[r²SCAN] Zn₂La₅Si (I4/mcm, No. 140): energy above hull = 36 meV/atom, cohesive energy = 3.77 eV/atom, density = 6.21 g/cm³